DFT results

[HSE06 hybrid DFT] orthorhombic Al5Sb3Se3 (No. 25): calculated smallest direct gap = 1.39 eV, calculated SOC-corrected band gap = 1.34 eV, calculated spin-orbit-corrected direct band-gap energy = 1.34 eV
[r2SCAN meta-GGA] tetragonal Sc2WRu5B2 (No. 127): average imaginary part of the interband relative permittivity (800–2500 nm) = 23